Calculations on Al2O3(01-12) [R-3c] grown on RhF3(01-12) [R-3c] with r²SCAN+rVV10 yield an interface separation energy of 1.80 J/m^2, a shortest distance across the interface of 1.71 Å and an interfacial dipole of -1.95 eV.

With r²SCAN+rVV10, we obtain for Ta-ended Ta2B(001) (CuAl2 structure) covered by Mg(0001) a work of interfacial separation per unit area of 2.64 J/m^2, an adhesion work (no more than twice the surface energy of the metal) of 1.33 J/m^2, an angle of contact of 0 ° and a metal–substrate distance of 2.54 Å.

With r²SCAN+rVV10, we obtain for Im-3m Li(100) on Fm-3m TaC(100) an interface separation energy of 1.72 J/m^2, a shortest distance across the interface of 2.05 Å and a work function difference (film minus the substrate) of -0.531 eV.

Calculations on Ti5Se4(100) [I4/m] grown on HfMo2(111) [Fd-3m] with r²SCAN+rVV10 yield an interface separation energy of 2.35 J/m^2, a shortest distance across the interface of 2.46 Å and a work function difference (film minus the substrate) of -0.17 eV.